DFT results

Task: estimate the r²SCAN+rVV10 result for Au1 La1 Sr1 Te3 [Pnma].
Answer: energy above the convex hull 45 meV atom⁻¹, E_coh per atom 4.37 eV per atom, calculated density 7.13 g/cm^3 and ΔE_f with SOC -1.449 eV per atom

Task: estimate the r²SCAN+U+rVV10 result for Cl5 Fe1 K3 [I422].
Answer: energy above the convex hull 31 meV atom⁻¹ and calculated density 2.40 g/cm^3

Task: estimate the r²SCAN+rVV10 result for Cl6 In1 K1 Pa1 [P-31c].
Answer: energy above the convex hull 32 meV atom⁻¹, E_coh per atom 4.03 eV per atom, calculated density 3.29 g/cm^3 and ΔE_f with SOC -1.997 eV per atom

Task: estimate the r2SCAN result for TlSr2NbO6 [P21/c].
Answer: energy above the convex hull 0.0 meV atom⁻¹, E_coh per atom 5.52 eV per atom, calculated density 6.75 g/cm^3 and ΔE_f with SOC -2.592 eV per atom

Task: estimate the r²SCAN+rVV10 result for Na2TlBiCl6 [R3].
Answer: energy above the convex hull 28 meV atom⁻¹, E_coh per atom 3.09 eV per atom, calculated density 3.96 g/cm^3 and ΔE_f with SOC -1.526 eV per atom

Q: What does r²SCAN+U give for Fe5 O22 P6 [P2_1]?
A: The energy above the convex hull is 19 meV atom⁻¹ and the calculated density is 3.19 g/cm^3.

Task: estimate the r²SCAN+rVV10 result for Au1 Mg1 Na1 Te2 [P2/c].
Answer: energy above the convex hull 47 meV atom⁻¹, E_coh per atom 3.08 eV per atom, calculated density 5.77 g/cm^3 and ΔE_f with SOC -0.709 eV per atom

Q: What does r²SCAN+rVV10 give for Ca2 K3 Te6 U1 [C2/m]?
A: The energy above the convex hull is 0.0 meV atom⁻¹, the E_coh per atom is 3.78 eV per atom, the calculated density is 4.65 g/cm^3 and the ΔE_f with SOC is -1.440 eV per atom.

Task: estimate the r²SCAN+rVV10 result for B12 H20 N2 [Fm-3].
Answer: energy above the convex hull 0.0 meV atom⁻¹, E_coh per atom 4.15 eV per atom and calculated density 0.95 g/cm^3

Task: estimate the r2SCAN result for Cd1 H4 Rb2 [Pnma].
Answer: energy above the convex hull 0.0 meV atom⁻¹, E_coh per atom 1.94 eV per atom and calculated density 3.33 g/cm^3

Q: What does r²SCAN+rVV10 give for YAsOSe2 [P4/nmm]?
A: The energy above the convex hull is 40 meV atom⁻¹, the E_coh per atom is 4.89 eV per atom and the calculated density is 5.51 g/cm^3.

Task: estimate the r²SCAN+rVV10 result for Br4 Cs1 Ga1 Zn1 [P2_1/m].
Answer: energy above the convex hull 53 meV atom⁻¹, E_coh per atom 2.83 eV per atom and calculated density 4.30 g/cm^3

Q: What does r2SCAN give for CaSeO3 (calcium selenite) [P2_1/c]?
A: The energy above the convex hull is 0.0 meV atom⁻¹, the E_coh per atom is 4.66 eV per atom and the calculated density is 3.91 g/cm^3.

Task: estimate the r²SCAN+rVV10 result for C10H8Cl2O4 [P-1].
Answer: energy above the convex hull 263 meV atom⁻¹, E_coh per atom 4.94 eV per atom and calculated density 1.71 g/cm^3

Task: estimate the r²SCAN+rVV10 result for C14H16N2O3S [Pc].
Answer: energy above the convex hull 202 meV atom⁻¹, E_coh per atom 4.82 eV per atom and calculated density 1.44 g/cm^3

Task: estimate the r2SCAN result for K3Sc2InO6 [C2/m].
Answer: energy above the convex hull 20 meV atom⁻¹, E_coh per atom 5.11 eV per atom and calculated density 4.15 g/cm^3

Task: estimate the r²SCAN+rVV10 result for Ge1 Np3 S8 Tl3 [R-3m].
Answer: energy above the convex hull 97 meV atom⁻¹, E_coh per atom 4.60 eV per atom and calculated density 6.67 g/cm^3

Q: What does r²SCAN+U give for Cu1 Mg1 O8 P2 Sr1 [P-1]?
A: The energy above the convex hull is 4 meV atom⁻¹ and the calculated density is 4.03 g/cm^3.

Task: estimate the r²SCAN+rVV10 result for I1 Sc1 Se1 [Pmmn].
Answer: energy above the convex hull 0.0 meV atom⁻¹, E_coh per atom 4.53 eV per atom, calculated density 4.51 g/cm^3 and ΔE_f with SOC -1.730 eV per atom

Q: What does r²SCAN+rVV10 give for Ca3As2 (calcium arsenide) [P-3m1]?
A: The energy above the convex hull is 22 meV atom⁻¹, the E_coh per atom is 3.91 eV per atom and the calculated density is 3.21 g/cm^3.
In experiments on Ca3As2 (phase not stated), the density is 3.031 g/cm³ (298 K).

Task: estimate the r2SCAN result for In2Mo2O7(SeO3)2·H2O [C2/c].
Answer: energy above the convex hull 0.0 meV atom⁻¹, E_coh per atom 4.54 eV per atom and calculated density 4.59 g/cm^3

Q: What does r²SCAN+U give for Cu2 F8 Mn1 [Fmm2]?
A: The energy above the convex hull is 99 meV atom⁻¹ and the calculated density is 4.63 g/cm^3.

Q: What does r2SCAN give for Na2 O6 Pu1 Sc1 [R-3]?
A: The energy above the convex hull is 33 meV atom⁻¹, the E_coh per atom is 5.30 eV per atom, the calculated density is 5.64 g/cm^3 and the ΔE_f with SOC is -2.725 eV per atom.

Task: estimate the r²SCAN+rVV10 result for Br6 Pa1 Rb1 Tl1 [P-31c].
Answer: energy above the convex hull 53 meV atom⁻¹, E_coh per atom 3.70 eV per atom, calculated density 4.63 g/cm^3 and ΔE_f with SOC -1.573 eV per atom